Simulation summary

NiNbGe<sub>2</sub> [P4/nmm], (1 0 0) facet, 11.0 Å film | PET-OMat-S (machine-learned potential) | surface energy γ: 1.67 J m⁻²
Y<sub>2</sub>PdGe [P2<sub>1</sub>/m], (0 0 1) facet, 14.5 Å film | DFT-LDA (remark: doubtful: it includes the strain energy of another functional's geometry) | surface energy γ: 1.39 J m⁻²
LiMnF<sub>4</sub> [P2<sub>1</sub>/c], (0 1 0) facet, 4.6 Å film | r2SCAN meta-GGA | surface energy γ: 0.43 J m⁻²
Cs<sub>2</sub>SnO<sub>3</sub> [C2/m], (1 1 -1) facet | r2SCAN meta-GGA | surface energy γ: 0.22 J m⁻²
LaYGa2 [P4/mmm], (110) surface, 15.3 Å film | optB88-vdW (remark: doubtful: it includes the strain energy of another functional's geometry) | surface energy γ: 1.06 J m⁻²
sulvanite-type Cu<sub>3</sub>VTe<sub>4</sub> [P-43m], (2 1 1) facet | r²SCAN+rVV10 (remark: may be polar) | surface energy γ: 0.72 J m⁻²
Zr<sub>3</sub>P [P4<sub>2</sub>/n], (3 1 0) facet | r2SCAN meta-GGA | surface energy γ: 1.88 J m⁻²
Ni<sub>4</sub>B<sub>3</sub> [Pnma], (3 0 2) facet, no spin | r2SCAN meta-GGA | surface energy γ: 2.46 J m⁻²
Cu<sub>3</sub>Be<sub>4</sub>Al<sub>5</sub>O<sub>16</sub> [P-1], (1 -1 1) facet | r²SCAN+U (remark: may be polar) | surface energy γ: 1.66 J m⁻²
C14 ZrAl2 [P63/mmc], (10-11) surface | r2SCAN meta-GGA | surface energy γ: 1.82 J m⁻²
Hf<sub>3</sub>P [I-4], (0 0 1) facet | r2SCAN meta-GGA | surface energy γ: 2.10 J m⁻²
AgCuIn<sub>2</sub>Te<sub>4</sub> [I-42m], (1 0 0) facet, 15.8 Å film | DFT (PBEsol) | surface energy γ: 0.70 J m⁻²
C14 SmOs<sub>2</sub>, (10-10) facet, 13.7 Å film | PET-OMat-S (machine-learned potential) | surface energy γ: 1.56 J m⁻²
Li<sub>2</sub>ZnGeTe<sub>4</sub> [I-4], (1 2 1) facet | r²SCAN+rVV10 | surface energy γ: 0.47 J m⁻²
LiTbO<sub>2</sub> [Pnma], (1 0 0) facet, terminated by O over Li | r2SCAN meta-GGA | surface energy γ: 1.43 J m⁻²
gamma-CsPbI<sub>3</sub>, (0 1 0) facet, 9.5 Å film | LAK (remark: doubtful: it includes the strain energy of another functional's geometry) | surface energy γ: 0.19 J m⁻²
SnTe<sub>2</sub> [P-3m1], (01-12) facet | rev-vdW-DF2 | surface energy γ: 0.33 J m⁻²
RbMnP<sub>2</sub>O<sub>7</sub> [P2<sub>1</sub>/c], (1 1 0) facet, terminated by O over a half layer of Rb<sub>2</sub>O<sub>2</sub> and Rb | r²SCAN+U | surface energy γ: 0.49 J m⁻²
Ca<sub>2</sub>SnS<sub>4</sub> [I-4], (1 1 2) facet | r²SCAN+rVV10 | surface energy γ: 0.35 J m⁻²
K<sub>2</sub>TiO<sub>2</sub>(O<sub>2</sub>) [C2/c], (1 1 1) facet | r2SCAN meta-GGA | surface energy γ: 0.49 J m⁻²
Co<sub>2</sub>AlSi<sub>2</sub> [P3m1], (01-12) facet, no spin | r2SCAN meta-GGA | surface energy γ: 2.06 J m⁻²
Bi<sub>2</sub>In<sub>2</sub>Te<sub>5</sub> [P-3m1], (10-11) facet, terminated by a half layer of Te over Te and Te | r²SCAN+rVV10 | surface energy γ: 0.48 J m⁻²
ordered Na<sub>1.5</sub>Li<sub>1.5</sub>Sb [P-3m1], (10-10) facet | r²SCAN+rVV10 | surface energy γ: 0.42 J m⁻²
Co<sub>3</sub>PdNi<sub>2</sub> [P4/mmm], (1 0 1) facet, 4.9 Å film | r2SCAN meta-GGA (remark: doubtful: it includes the strain energy of another functional's geometry) | surface energy γ: 2.20 J m⁻²
Mn<sub>3</sub>Ga [I4/mmm], (1 1 2) facet | r2SCAN meta-GGA | surface energy γ: 1.39 J m⁻²
NiC<sub>6</sub>N<sub>2</sub>H<sub>4</sub>Br<sub>2</sub> [Pmc2<sub>1</sub>], (1 0 0) facet, terminated by a half layer of Br over NiC<sub>6</sub>N<sub>2</sub>H<sub>4</sub> | r²SCAN+rVV10 | surface energy γ: 0.39 J m⁻²
Pb<sub>4</sub>Sn<sub>2</sub>NbAsO<sub>13</sub> [C2], (1 1 -1) facet | r2SCAN meta-GGA | surface energy γ: 0.81 J m⁻²
ErWB<sub>4</sub> [Cmmm], (1 1 0) facet | r2SCAN meta-GGA | surface energy γ: 2.83 J m⁻²
TlAgZn2O4 [R-3m], (10-17) surface | r2SCAN meta-GGA | surface energy γ: 0.82 J m⁻²
LuB12 [Fm-3m], (001) surface, 11.1 Å film | DFT-LDA (remark: doubtful: it includes the strain energy of another functional's geometry) | surface energy γ: 3.99 J m⁻²
KHS<sub>3</sub> [P2<sub>1</sub>], (0 0 1) facet | r²SCAN+rVV10 | surface energy γ: 0.28 J m⁻²
LiSi<sub>2</sub>N<sub>3</sub> [Cc], (1 1 0) facet | r2SCAN meta-GGA (remark: may be polar) | surface energy γ: 2.24 J m⁻²